Calculated properties

Within r²SCAN+U, GaCoNiO<sub>4</sub> (P4<sub>1</sub>22, tetragonal) is found to have a bulk elastic modulus of 209 GPa.